Simulation summary

TiLuSi in P4/nmm, no. 129 was studied in r²SCAN, where its lightness (L*) equals 76, its color coordinate a* equals 0.00, its CIELAB b* equals -3 and its metric chroma C*_ab equals 3. Within r²SCAN, Ga12Zn6Ba in R-3m, no. 166 is found to have a lightness (L*) of 93, a color coordinate a* of 0.00, a CIELAB b* of 2 and a metric chroma C*_ab of 2.